First-principles data

In experiments on NbC0.5 (alloy, orthorhombic), the Sommerfeld coefficient is 0.839 mJ/(mol K²). At the PBEsol+DMFT level, Nb₂C [P-3m1] shows a Sommerfeld constant of 3.039 mJ/(mol K²).
According to PBEsol+DMFT, TiAs (001) [P2₁3] (5.0 Å film) has a Sommerfeld constant of 3.120 mJ/(mol K²).
At the PBEsol+DMFT level, MoGaOI₄ [C2] shows a Sommerfeld constant of 38.479 mJ/(mol K²).
At the PBEsol+DMFT level, Fe5Te4 [I4/m] shows a Sommerfeld constant of 207.72 mJ/(mol K²).
According to PBEsol+DMFT, CoCu₃ [R-3m] has a Sommerfeld constant of 27.472 mJ/(mol K²).
When unstrained Ti (P63/mmc) is measured, the Sommerfeld coefficient is 3.34 mJ/(mol K²) (low-temperature calorimetry). At the PBEsol+DMFT level, α-Ti [P6₃/mmc] (+5.4% shear strain between [0001] and [11-20]) shows a Sommerfeld constant of 2.944 mJ/(mol K²).
According to PBEsol+DMFT, WMo₂TaO₈ [P2/m] (+2.25% shear strain between [100] and [001]) has a Sommerfeld constant of 20.72 mJ/(mol K²).
At the PBEsol+DMFT level, Ta₃Ti₂CN₄ [P-6m2] (on the lattice of Ta3V2CN4) shows a Sommerfeld constant of 10.14 mJ/(mol K²).
According to PBEsol+DMFT, α-Co₂Si has a Sommerfeld constant of 14.226 mJ/(mol K²).
According to PBEsol+DMFT, TiCoGe [P-62m] has a Sommerfeld constant of 8.451 mJ/(mol K²).
According to PBEsol+DMFT, orthorhombic Ti₃Sn (010) (15.6 Å film) has a Sommerfeld constant of 13.900 mJ/(mol K²).
At the PBEsol+DMFT level, Ru₂Co [P6₃/mmc] (on the lattice of Fe2Co) shows a Sommerfeld constant of 17.694 mJ/(mol K²).
According to PBEsol+DMFT, a slab cut parallel to the (001) plane of RuFeIr₃ (about 10 Å thick (on the ordered crystal's own axes)) has a Sommerfeld constant of 22.125 mJ/(mol K²).
According to PBEsol+DMFT, ZrVS₄ [Cm] (on the lattice of ZrMoS4) has a Sommerfeld constant of 35.796 mJ/(mol K²).
According to PBEsol+DMFT, Ni₂TeSe₆ [P-31m] has a Sommerfeld constant of 14.814 mJ/(mol K²).
According to PBEsol+DMFT, Ru₄IrCo [P3m1] (-2.4% uniaxial strain along [11-20]) has a Sommerfeld constant of 23.166 mJ/(mol K²).